Computed values

formula & space group & functional & result \\
\hline
TiNb$_{2}$Ga$_{4}$ & I4/mmm & r²SCAN & quadrupole coupling size (Nb) 70.5 MHz; highest NQR line (Nb) 11.8 MHz; field gradient Vzz (Ga) -9.58 ×10²¹ V/m²; field gradient's asymmetry (Ga) 0.09; quadrupole coupling size (Ga) 39.6 MHz; highest NQR line (Ga) 19.8 MHz \\
Co$_{2}$PtNiAlSi & I2$_{1}$2$_{1}$2$_{1}$ & DFT-LDA & formation energy -0.27 eV/atom \\